DFT results

| Compound | Space group | Theory | non-dissociative N2 adsorption energy with the RPBE functional [eV] |
|---|---|---|---|
| Mo2Al(01-11) | P-3m1 | RPBE | -0.65 |